Task: estimate the r2SCAN meta-GGA result for the (10-12) facet of strontium silver arsenide (SrAgAs) (space group P63/mmc, #194) (terminated by AgAs over 2 Sr).
Answer: tensile surface stress averaged over directions 0.0 N/m

Q: What does r2SCAN meta-GGA give for the (103) facet of yttrium iron silicide (YFe2Si2) (space group I4/mmm, #139) (terminated by Fe over Si)?
A: The tensile surface stress averaged over directions is 0.6 N/m.

Q: What does r2SCAN+U give for the (011) facet of manganese tantalum oxide (MnTaO4) (space group P2/c, #13) (terminated by O over Mn)?
A: The tensile surface stress averaged over directions is 0.1 N/m.

Q: What does r2SCAN meta-GGA give for the (100) surface of C15 CaPd2 (space group Fd-3m) (ending in half a plane of Ca over 2 Pd)?
A: The tensile surface stress averaged over directions is 1.1 N/m.

Task: estimate the r2SCAN meta-GGA result for the intermetallic BaInGa(20-1) surface (space group C2/m, #12) (terminated by Ba over Ga).
Answer: tensile surface stress averaged over directions 1.3 N/m

Task: estimate the r2SCAN+rVV10 result for the (0001) facet of strontium zirconium selenide (SrZr4Se8) (space group R-3m, #166) (terminated by half a plane of Sr over 4 Se).
Answer: tensile surface stress averaged over directions -0.1 N/m

Q: What does r2SCAN meta-GGA give for the (100) surface of V3B2 (space group P4/mbm) (ending in V over B)?
A: The tensile surface stress averaged over directions is 1.9 N/m.

Q: What does r2SCAN meta-GGA give for the CuPSe(010) surface (space group Pnma, #62) (terminated by CuPSe over CuPSe)?
A: The tensile surface stress averaged over directions is 0.8 N/m.

Q: What does r2SCAN meta-GGA give for the (110) surface of PtHg2 (space group P4/mmm) (ending in half a plane of Hg over Pt)?
A: The tensile surface stress averaged over directions is -0.4 N/m.

Q: What does r2SCAN meta-GGA give for the (10-14) facet of dysprosium gold aluminum silicide (Dy2AuAl6Si4) (space group R-3m, #166) (terminated by Si over DyAl2)?
A: The tensile surface stress averaged over directions is 1.4 N/m.

Q: What does r2SCAN meta-GGA give for the (01-12) surface of AgIrF6 (space group R-3) (ending in F over 2 F)?
A: The tensile surface stress averaged over directions is 0.3 N/m.

Task: estimate the r2SCAN meta-GGA result for the (11-21) facet of yttrium ruthenium silicide (YRu3Si2) (space group P6/mmm, #191) (terminated by half a plane of Ru over YRu2Si2).
Answer: tensile surface stress averaged over directions 2.5 N/m

Q: What does r2SCAN+rVV10 give for the C12H12F4O8Zn(01-1) surface (space group P-1, #2) (terminated by half a plane of H over H)?
A: The tensile surface stress averaged over directions is 0.0 N/m.

Q: What does r2SCAN meta-GGA give for the (101) facet of iron aluminum silicide (Fe5Al2Si) (space group I4/mmm, #139) (terminated by half a plane of Fe over Fe and Al)?
A: The tensile surface stress averaged over directions is 1.5 N/m.

Q: What does r2SCAN meta-GGA give for the RbSO2F(001) surface (space group P21/m, #11) (terminated by F over S)?
A: The tensile surface stress averaged over directions is 0.1 N/m.

Task: estimate the r2SCAN meta-GGA result for the (100) surface of NiRh2Se4 (space group C2/m) (ending in half a plane of Ni over 2 Se).
Answer: tensile surface stress averaged over directions 0.7 N/m

Q: What does r2SCAN meta-GGA give for the (001) facet of calcium molybdenum nitride (Ca5MoN5) (space group Pbcm, #57) (terminated by half a plane of Ca over N, Ca2MoN3, N and 3 Ca)?
A: The tensile surface stress averaged over directions is 0.5 N/m.

Q: What does r2SCAN meta-GGA give for the (0001) facet of barium calcium iridium oxide (Ba3CaIr2O9) (space group P-3m1, #164) (terminated by half a plane of Ca over Ba)?
A: The tensile surface stress averaged over directions is 0.5 N/m.

Q: What does r2SCAN meta-GGA give for the (010) facet of barium nickel nitride (Ba8Ni6N7) (space group C2/c, #15) (terminated by 2 Ba over 2 N)?
A: The tensile surface stress averaged over directions is 0.8 N/m.

Task: estimate the r2SCAN meta-GGA result for the (10-1) facet of molybdenum manganese phosphide (MoMn2P12) (space group C2/c, #15) (terminated by P over 3 P).
Answer: tensile surface stress averaged over directions 0.8 N/m

Q: What does r2SCAN meta-GGA give for the intermetallic Y6Co2Zn(011) surface (space group Immm, #71) (terminated by half a plane of Zn over Y)?
A: The tensile surface stress averaged over directions is 0.9 N/m.

Q: What does r2SCAN meta-GGA give for the (110) surface of Ru2FeSn (space group Fm-3m) (ending in Ru2FeSn over Ru2FeSn)?
A: The tensile surface stress averaged over directions is 3.1 N/m.

Task: estimate the r2SCAN+rVV10 result for the rock-salt LaSe(110) surface (terminated by LaSe over LaSe).
Answer: tensile surface stress averaged over directions 0.9 N/m

Q: What does r2SCAN+U give for the (01-12) facet of nickel tin fluoride (NiSnF6) (space group R-3, #148) (terminated by half a plane of F over 2 F and NiSn)?
A: The tensile surface stress averaged over directions is 0.2 N/m.

Task: estimate the r2SCAN+rVV10 result for the (010) surface of Sc2Te3 (space group C2/m) (ending in ScTe2 over Sc2Te2).
Answer: tensile surface stress averaged over directions 0.1 N/m

Q: What does r2SCAN meta-GGA give for the (10-10) facet of neodymium copper tin sulfide (Nd3CuSnS7) (space group P63, #173) (terminated by S over S and Nd) (remark: 4f levels left out)?
A: The tensile surface stress averaged over directions is 1.0 N/m.

Q: What does r2SCAN meta-GGA give for the (110) facet of dysprosium zirconium sulfide (Dy2ZrS5) (space group Pnma, #62) (terminated by S over 2 S) (remark: 4f levels left out)?
A: The tensile surface stress averaged over directions is 1.4 N/m.